Computed values

| Formula | Space group | Case | Method | Remark | Result |
|---|---|---|---|---|---|
| orthorhombic BaSi₂ | Pnma | hole self-trapping | r2SCAN | no self-trapped carrier was found | trapping energy E_trap 0.00 eV |
| monoclinic C₁₀Cl₈ | P2₁/c | hole self-trapping | r2SCAN+rVV10 | no self-trapped carrier was found | trapping energy E_trap 0.00 eV |
| tetragonal Pb₂ZrTiO₆ (lead zirconium titanium oxide) | P4mm | small electron polaron | r2SCAN | - | trapping energy E_trap 0.32 eV; level depth from the CBM (E_CBM − E) 1.06 eV; lattice distortion energy 0.74 eV |
| orthorhombic SrCuScS₃ (strontium copper scandium sulfide) | Cmcm | hole self-trapping | r2SCAN | no self-trapped carrier was found | trapping energy E_trap 0.00 eV |